{"compound": "Bi₂WO₆", "space_group": "Aea2, orthorhombic", "method": "r²SCAN", "unit cell volume [Å³]": 502.2, "number of formula units Z": 4, "volume per atom [Å³]": 13.95}
{"compound": "Ag₂InAlTe₄", "space_group": "I4̄, tetragonal", "method": "r²SCAN+rVV10", "unit cell volume (16 atoms) [Å³]": 510.1}
{"compound": "rhombohedral perovskite HgTiO₃", "space_group": "R3c, rhombohedral", "method": "r²SCANh", "unit cell volume (hexagonal axes) [Å³]": 342.3, "number of formula units Z": 6, "volume per atom [Å³]": 11.41}
{"compound": "MnBe₂", "space_group": "Fd3̄m, cubic", "method": "r²SCAN", "unit cell volume (24 atoms) [Å³]": 224.4}
{"compound": "Hf₇Co₂As₂", "space_group": "Imm2, orthorhombic", "method": "r²SCAN", "unit cell volume (Z = 2) [Å³]": 413.6}
{"compound": "LaRu2Cd2B", "space_group": "P4/mmm", "method": "r²SCAN", "unit cell volume (6 atoms) [Å³]": 110.2}
{"compound": "In₃GaSb₄", "space_group": "P4̄3m, cubic", "method": "revPBE+D3", "unit cell volume [Å³]": 274.9, "number of atoms in the cell": 8}
{"compound": "CsAuO₂", "space_group": "Cmcm, orthorhombic", "method": "r²SCAN+rVV10", "unit cell volume [Å³]": 378.4, "number of formula units Z": 4}
{"compound": "MoZrTa₂Si₂", "space_group": "Fmm2, orthorhombic", "method": "PET-MAD-S 1.6 (machine-learned potential)", "unit cell volume [Å³]": 391.3, "number of formula units Z": 4}
{"compound": "ZnScInSe3", "space_group": "Cmcm", "method": "r²SCAN+rVV10", "unit cell volume [Å³]": 578.4, "number of atoms in the cell": 24}
{"compound": "Na₉Pb₄", "space_group": "Cmcm, orthorhombic", "method": "r²SCAN", "unit cell volume (Z = 4) [Å³]": 1518}
{"compound": "Sb₄S₃Te₃", "space_group": "C2/m, monoclinic", "method": "PBE+D3(BJ)", "unit cell volume [Å³]": 552.0, "number of formula units Z": 2, "volume per atom [Å³]": 27.60}
{"compound": "Cs₂HgSnSe₄", "space_group": "I4̄2m, tetragonal", "method": "r²SCAN+rVV10", "unit cell volume [Å³]": 526.4, "number of formula units Z": 2, "volume per atom [Å³]": 32.90}
{"compound": "Cs₂PuI₂Cl₄", "space_group": "C2/m, monoclinic", "method": "r²SCAN+U", "unit cell volume (Z = 2) [Å³]": 712.4}
{"compound": "Li₂MnBr₄", "space_group": "Cmmm, orthorhombic", "method": "WC", "unit cell volume (Z = 2) [Å³]": 322.3}
{"compound": "Pd₂AgSn₂", "space_group": "P3̄m1, trigonal", "method": "SOGGA", "unit cell volume [Å³]": 94.93, "number of atoms in the cell": 5, "volume per atom [Å³]": 18.99}